Calculated properties

r²SCAN run on hexagonal AgZn3Ga3 (P63/m) finished: interband imaginary permittivity ε″ at 3 eV = 6.5, interband imaginary permittivity ε″ at 5 eV = 1.6
r2SCAN+rVV10 with HSE06 band edges run on tetragonal AgCd2AlTe4 (I-42m), V_Al, optimal growth conditions for forming the defect finished: formation energy (EF = Eg/2) = 1.56 eV